Simulation summary

Se8Sn3V [P2/m] by r²SCAN+D3(BJ) (remark: another spin order may be lower) -> net magnetic moment 1.08 μB per formula unit
Ba2FeO6Ru [I4/mmm] by r²SCAN+U -> total magnetic moment 0.00 μB per formula unit
NaRuPb2O6 [R3] by HSE (remark: doubtful: it relaxed to a cell whose proportions differ from the given one's by over 8%; another spin order may be lower) -> magnetic moment 3.0 μB/formula unit
Ba3ZrMo2O9 [C2] by r²SCAN+U -> total magnetic moment per formula unit 0.00 μB
Bi4LiRe16Ta14Ti4 [P4/mmm] by r²SCAN -> net magnetic moment 0.00 μB/formula unit
kesterite-type copper zinc tin sulphide by r²SCAN -> net magnetic moment 0.00 μB/formula unit
Sc2TiZn6 [P6/mmm] by HSE -> magnetic moment 1.43 μB/formula unit
tetragonal germanium oxide by r²SCAN -> net magnetic moment 0.00 μB per formula unit
AsBaLi2SbZn [C2/m] by GGA-PBE -> total magnetic moment per formula unit 0.00 μB
CuPt2O3 [Ama2] by r²SCAN -> magnetic moment per formula unit 0.00 μB
Pb2PoSe [R-3m] by r²SCAN -> magnetic moment 0.00 μB per formula unit
Al2SeTe2 [C2221] by r²SCAN+rVV10 -> net magnetic moment 0.00 μB per formula unit